[hybrid DFT (HSE06)] Sc2Y2La, (101) surface slab, around 12 Å in thickness, indices relative to the ordered structure's axes: work function = 3.00 eV
[DFT (r2SCAN)] Au3CuCa2 [Fmmm]: absorption of a small sphere in water (400 to 700 nm) = 23 μm²/μm³, absorption of a small sphere in water (700 to 1350 nm) = 12 μm²/μm³
[DFT (r2SCAN)] CuY3GeS7 [P63], (10-10)-oriented surface, top layer a half-occupied layer of Cu, then 2 S, from the bulk band edges: surface ionization energy = 5.68 eV
[DFT (r2SCAN)] BiRh2Mg [I4/mmm]: bulk modulus = 139 GPa
[DFT (r2SCAN)] CrMnRh4Ga2 [P4/mmm]: bulk modulus = 204 GPa
[N12] Ru2Ge3 [P-4c2], Ag_{Ru} (site 1 of 3), substitution level 1/16 (remark: doubtful: it includes the strain energy of another functional's geometry): substitution energy = 3.56 eV
[r2SCAN + SOC] SnBeCu2Te4 [I-4] (remark: The undoped crystal's own electrons and holes change the coefficient by 10 μV/K or more up to 10¹⁸ per cm³ at 300 K, up to 10¹⁹ at 600 K and up to 10²⁰ at 900 K, and the second set's often at heavier doping and lower temperature too. Those values, of which some even have their sign reversed, hang on the gap, and on giving electrons and holes the same relaxation time. r2SCAN usually makes a gap too narrow. HSE06 gives these bands a gap of 0.57 eV): undoped conductivity over relaxation time (300 K) = 0.15 ×10¹⁸ per Ω m s, undoped conductivity over relaxation time (600 K) = 1.3 ×10¹⁸ per Ω m s, undoped conductivity over relaxation time (900 K) = 3.5 ×10¹⁸ per Ω m s
[r2SCAN with HSE06 band edges] InCaF5 [C2/c], Li_{Ca} (remark: further charges may be stable): transition level above valence band (0/-1) = 2.99 eV, transition level below conduction band (0/-1) = 4.38 eV
[r2SCAN+rVV10] HgNbS4 [P-1]: volume = 23.4 Å³/atom
[r2SCAN+rVV10 with HSE06 band edges] Ca8AsP3I4 [R-3m], As vacancy, in the growth that favours it most (remark: further charges may be stable): formation energy with Fermi level at valence band top (charge +3) = -2.16 eV, formation energy with Fermi level at valence band top (charge +2) = -2.26 eV, formation energy with Fermi level at valence band top (charge +1) = -1.33 eV
[r2SCAN+U] Mn2Nb3VO12 [Pc]: electron density of states mass = 4.9 m_e, effective density of conduction states at 300 K = 2.7e+20 per cm³, distance to the next conduction band of its spin = 0.15 eV, distance to the conduction bottom of the other spin = 0.33 eV, hole mass = 18 m_e, hole density of states mass = 9.6 m_e
[r2SCAN+rVV10] C12H21NO [P-1]: mean Bader charge (C) = 0.14 e, mean Bader charge (H) = 0.04 e, mean Bader charge (O) = -1.18 e, mean Bader charge (N) = -1.35 e
[DFT (r2SCAN)] Mn4WNb [P-3m1]: energy of formation = 0.03 eV/atom
[DFT (r2SCAN)] Cs3PO4 [Pnma]: highest polar longitudinal frequency = 1034 cm-1
[DFT (r2SCAN)] AlIr2Y2 [Immm]: field gradient Vzz (Y) = -6.75 ×10²¹ V/m², field gradient's asymmetry (Y) = 0.25, field gradient Vzz (Al) = 4.92 ×10²¹ V/m², field gradient's asymmetry (Al) = 0.52, quadrupole coupling size (Al) = 17.4 MHz, highest NQR line (Al) = 4.99 MHz
[r2SCANh] CaSb2SnO6 [R3], +2.25% shear, axes [1-100] and [0001]: calculated band gap = 4.24 eV